| formula | space group | functional | result |
|---|---|---|---|
| Hf4 Mn1 Rh3 | P4/mmm | DFT (PBEsol) | unit-cell volume 131.4 Å³; number of atoms in the cell 8 |
| In3GaBP2As3 | C2 | MACE-MPA-0 (machine-learned potential) | unit cell volume 950.0 Å³; number of formula units Z 4 |
| As1 Bi2 Ca4 Sb1 Zn2 | Cm | PET-OMAD-S (machine-learned potential) | conventional cell volume 532.8 Å³; number of formula units Z 2; volume per atom 26.64 Å³ |
| As3 Ga2 In2 Sb1 | Cm | DFT (PBEsol) | conventional cell volume 428.3 Å³; number of formula units Z 2; volume per atom 26.77 Å³ |